First-principles data

Mg₄HgSe₅ (R-3m)
functional: DFT-r2SCAN
cell volume (hexagonal axes): 635.6 Å³
number of formula units Z: 3
volume per atom: 21.19 Å³

Ba₂InO₄ (I4/mmm)
functional: DFT-PBEsol
unit cell volume (14 atoms): 232.0 Å³

IrNi₄ (I4/mmm)
functional: DFT (LDA)
volume of the unit cell: 109.1 Å³
number of atoms in the cell: 10

FePt2Ni (Pmmm)
functional: MS-B86bl
unit cell volume: 53.20 Å³
number of formula units Z: 1

CmPS3 (P212121)
functional: r2SCAN+rVV10
unit cell volume: 415.2 Å³
number of atoms in the cell: 20
volume per atom: 20.76 Å³

Ta₂WCu (Fm-3m)
functional: EAM (force field)
cell volume V: 258.5 Å³
number of formula units Z: 4

Cs3Rb2Ca2Cl9 (I4/mmm)
functional: r2SCAN+rVV10
unit-cell volume: 1127 Å³
number of atoms in the cell: 32

BeTl₂SnTe₄ (Fmm2)
functional: DFT-r2SCAN
unit cell volume: 3043 Å³
number of formula units Z: 12

TiCuPtAl (F-43m)
functional: DFT-r2SCAN
volume of the unit cell: 228.4 Å³
number of atoms in the cell: 16

MoAl₂Cu (P4/mmm)
functional: EAM (force field)
remark: doubtful: it relaxed to a cell whose proportions differ from the given one's by over 8%
unit cell volume: 64.15 Å³
number of atoms in the cell: 4

WRe5Ga6Si6 (Pmm2)
functional: DFT-r2SCAN
unit cell volume: 247.0 Å³
number of atoms in the cell: 18
volume per atom: 13.72 Å³

AuAg₂Zn (I-4m2)
functional: LAK
cell volume: 145.1 Å³
number of atoms in the cell: 8